Computed values

Calculations on Bi2CuPtO6 (P21/c) with r2SCAN yield a modulus of rigidity of 37.0 GPa, a modulus of elasticity of 95.9 GPa, a Poisson ratio of 0.30, a D_calc of 9.81 g/cc, a B of 54.5 GPa and a universal anisotropy index A^U of 3.5. With r2SCAN+rVV10, we obtain for NaNpH2Cl8 (P-1) a modulus of rigidity of 4.9 GPa, a modulus of elasticity of 12.7 GPa, a Poisson ratio of 0.29, a D_calc of 3.02 g/cc, a B of 9.9 GPa and a universal anisotropy index A^U of 2.9. With r2SCAN, we obtain for Ti5Ga3 (P63/mcm) (no spin) a modulus of rigidity of 74.3 GPa and a modulus of elasticity of 186 GPa. Calculations on Ba2ScPaO6 (Fm-3m) with r2SCAN yield a modulus of rigidity of 72 GPa and a modulus of elasticity of 184 GPa. Calculations on V4Mo4Cr (I4/mmm) with r2SCAN yield a modulus of rigidity of 88.8 GPa, a modulus of elasticity of 234 GPa, a Poisson ratio of 0.32, a D_calc of 8.36 g/cc, a B of 211 GPa and a universal anisotropy index A^U of 0.51. With r2SCAN, we obtain for Sr7Au3 (P63mc) a modulus of rigidity of 7.9 GPa, a modulus of elasticity of 21.3 GPa, a Poisson ratio of 0.34, a D_calc of 5.19 g/cc, a B of 22.8 GPa and a universal anisotropy index A^U of 0.10. With r2SCAN, we obtain for V3SiC (Cmcm) a modulus of rigidity of 125 GPa, a modulus of elasticity of 317 GPa, a Poisson ratio of 0.27, a D_calc of 5.59 g/cc, a B of 228 GPa and a universal anisotropy index A^U of 0.68. Calculations on MgPtIn (F-43m) with r2SCAN yield a modulus of rigidity of 24 GPa and a modulus of elasticity of 67 GPa. Calculations on KTlRe2O8 (I-4) with r2SCAN yield a modulus of rigidity of 11 GPa and a modulus of elasticity of 28 GPa. With r2SCAN, we obtain for ScTiCu4Ga2 (P4/mmm) a modulus of rigidity of 53.5 GPa, a modulus of elasticity of 142 GPa, a Poisson ratio of 0.32, a D_calc of 7.32 g/cc, a B of 134 GPa and a universal anisotropy index A^U of 2.4. Calculations on TaNi4Cu (F-43m) with r2SCAN yield a modulus of rigidity of 108 GPa, a modulus of elasticity of 281 GPa, a Poisson ratio of 0.30, a D_calc of 11.3 g/cc, a B of 234 GPa and a universal anisotropy index A^U of 0.12. Calculations on RhV4S8 (P-1) with r2SCAN yield a modulus of rigidity of 48.8 GPa, a modulus of elasticity of 120 GPa, a Poisson ratio of 0.23, a D_calc of 4.22 g/cc, a B of 73.1 GPa and a universal anisotropy index A^U of 0.22.